First-principles data

Compound & Space group & Functional & Remark & Result \\
\hline
monoclinic LiNb3O8 & Cm & r2SCAN & - & conventional cell volume (24 atoms) 319.7 Å³; volume per atom 13.32 Å³ \\
orthorhombic HfSb & Cmcm & r2SCAN & - & cell volume 550.6 Å³; number of formula units Z 12 \\
orthorhombic GdTaB4 & Pbam & r2SCAN & - & unit-cell volume 265.9 Å³; number of formula units Z 4 \\
monoclinic ZrTi2O6 & Cm & rigid-ion Morse (force field) & doubtful & unit cell volume 211.6 Å³; number of formula units Z 2 \\
tetragonal InAlP2 & P-4m2 & GFN1-xTB (tight binding) & - & volume of the unit cell 95.01 Å³; number of formula units Z 1; volume per atom 23.75 Å³ \\
trigonal CeHfAsO6 & P312 & r2SCAN & - & cell volume 119.2 Å³; number of atoms in the cell 9; volume per atom 13.24 Å³ \\
triclinic SnGeSi2O8 & P1 & SevenNet-0+D3(BJ) (machine-learned potential) & - & unit cell volume 176.9 Å³; number of atoms in the cell 12; volume per atom 14.74 Å³ \\
cubic CeO2 & - & PET-OMat-S (machine-learned potential) & - & conventional cell volume (Z = 4) 163.1 Å³; volume per atom 13.59 Å³ \\
LiMnPtSn & F-43m & r2SCAN & - & conventional cell volume (Z = 4) 254.9 Å³ \\
tetragonal Ca2TiPt3Si4 & P-4m2 & r2SCAN & - & cell volume V (Z = 1) 177.5 Å³ \\
monoclinic Cd3AsI3 & Pm & r²SCAN+rVV10 & - & volume of the unit cell (Z = 1) 256.4 Å³ \\
triclinic KZn7Pd7NbF48 & P1 & r²SCAN0 & - & conventional cell volume (64 atoms) 802.6 Å³ \\
cubic Ta2VMo & Fm-3m & AM05 & - & conventional cell volume (Z = 4) 253.1 Å³ \\
Bi2RuFeO6 & Cm & MACE-MPA-0 (machine-learned potential) & - & cell volume V (Z = 2) 271.5 Å³ \\
cubic LaRh3 & Pm-3m & PBE & - & volume of the conventional unit cell 70.84 Å³; number of atoms in the cell 4 \\
tetragonal TaMo2 & I4/mmm & PBE & - & cell volume 99.10 Å³; number of formula units Z 2 \\
cubic La6In2CN & Fm-3m & PBEsol & - & cell volume (Z = 4) 1075 Å³ \\
monoclinic Y2NiSi2 & C2/m & r2SCAN & - & unit cell volume 378.0 Å³; number of atoms in the cell 20 \\
tetragonal GeSnSTe & P4/mmm & PET-MAD-S 1.6 (machine-learned potential) & - & cell volume (4 atoms) 106.0 Å³ \\
monoclinic La2ScGaO6 & C2/m & PBEsol & - & cell volume V (20 atoms) 246.9 Å³; volume per atom 12.35 Å³ \\
monoclinic Ag2BeSiS4 & Pc & r²SCAN+rVV10 & - & cell volume (Z = 2) 303.7 Å³ \\
SiTeS & I212121 & PBEsol & - & unit cell volume 328.3 Å³; number of atoms in the cell 12 \\
antiperovskite Sc3AlN & - & PET-OMAD-S (machine-learned potential) & - & unit cell volume 83.68 Å³; number of atoms in the cell 5 \\
Mg2ZnMoN4 & I-42m & r2SCAN & - & cell volume V (Z = 2) 201.0 Å³ \\
tetragonal Ca2ZrTaO6 & P4/mmm & SevenNet-0 (machine-learned potential) & - & unit cell volume 137.7 Å³; number of formula units Z 1 \\
orthorhombic GeBr2 & Cmce & r²SCAN+rVV10 & - & unit cell volume 355.1 Å³; number of formula units Z 4 \\
hexagonal SrZn2Ga3 & P6/mmm & r2SCAN & - & unit-cell volume 117.3 Å³; number of formula units Z 1; volume per atom 19.55 Å³ \\
rhombohedral Sr4IrS6 & R-3c & r2SCAN & - & cell volume (hexagonal axes, 66 atoms) 1582 Å³; volume per atom 23.97 Å³ \\
tetragonal Li7CuGa8Te16 & P-4 & r2SCAN & - & unit cell volume (32 atoms) 946.2 Å³ \\
orthorhombic Ti2TaN2 & Cmce & r2SCAN & - & unit cell volume 1376 Å³; number of atoms in the cell 120; volume per atom 11.47 Å³ \\
Co3Ru4 & R-3m & r2SCAN & - & volume of the conventional unit cell (hexagonal axes) 278.5 Å³; number of formula units Z 3; volume per atom 13.26 Å³ \\
orthorhombic Zr2BC2 & Fmmm & PET-OMAD-S (machine-learned potential) & - & cell volume 233.2 Å³; number of atoms in the cell 20; volume per atom 11.66 Å³ \\